Computed values

Within PET-OMAD-S (machine-learned potential), B20 RuSi is found to have a cell volume of 103.0 Å³ and a number of formula units Z of 4.
Within r2SCAN+U, Na$_{2}$Ti$_{3}$O$_{7}$ in P2$_{1}$/m, No. 11 is found to have a cell volume of 291.1 Å³ and a number of atoms in the cell of 24.
Cd$_{5}$Hg$_{3}$Te$_{8}$ in Cm, No. 8 was studied in PBE+D3, where its cell volume equals 1123 Å³, its number of formula units Z equals 2 and its volume per atom equals 35.10 Å³.
Cu$_{2}$ZnGeSTe$_{3}$ in Amm2, No. 38 was studied in PET-OMat-S (machine-learned potential), where its cell volume (32 atoms) equals 820.6 Å³.
Within r2SCAN+rVV10, CsRbGa$_{2}$O$_{4}$ in Pbca, No. 61 is found to have a cell volume of 1075 Å³ and a number of formula units Z of 8.
Cs$_{2}$Sc$_{4}$O$_{7}$ in P2$_{1}$/c, No. 14 was studied in DFT (r2SCAN), where its cell volume equals 403.5 Å³ and its number of formula units Z equals 2.
In$_{7}$AlO$_{12}$ in I4$_{1}$/acd, No. 142 was studied in DFT (r2SCAN), where its cell volume equals 2043 Å³, its number of formula units Z equals 8 and its volume per atom equals 12.77 Å³.
PdIn$_{2}$ in Fm-3m, No. 225 was studied in MACE-MPA-0 (machine-learned potential), where its cell volume (Z = 4) equals 271.6 Å³ and its volume per atom equals 22.64 Å³.
Within DFT (r2SCAN), Fe$_{2}$NiRhGe$_{8}$ in Immm, No. 71 is found to have a cell volume of 420.0 Å³ and a number of formula units Z of 2.
Within DFT (r2SCAN), MoPt$_{3}$Ni$_{3}$ in P6$_{3}$/m, No. 176 is found to have a cell volume (14 atoms) of 186.1 Å³.
Within DFT (PBEsol), AlGa$_{3}$N$_{4}$ in Amm2, No. 38 is found to have a cell volume of 186.2 Å³ and a number of formula units Z of 2.
Within DFT (r2SCAN), HfTa$_{4}$WAs$_{6}$ in P3m1, No. 156 is found to have a cell volume (Z = 1) of 209.8 Å³.
Within hybrid DFT (HSE06), RbKGe$_{2}$H$_{6}$ in Pm, No. 6 is found to have a cell volume of 184.3 Å³ and a number of atoms in the cell of 10.
Within DFT (PBEsol), HfGaAl in P4/nmm is found to have a cell volume of 102.8 Å³ and a number of atoms in the cell of 6.
Within DFT (r2SCAN), TaNbHg in P4/nmm, No. 129 is found to have a cell volume (6 atoms) of 114.8 Å³.
ScWO$_{4}$ in Cmmm, No. 65 was studied in r2SCAN-L, where its cell volume (Z = 2) equals 140.4 Å³.